DFT results

Q: What does PBEsol+D3(BJ) give for MgCdHgZnO4 (Cm)?
A: The theoretical electronic band gap is 0.00 eV.

Q: What does HSE give for Lu3O4F (C2/c)?
A: The theoretical electronic band gap is 3.84 eV.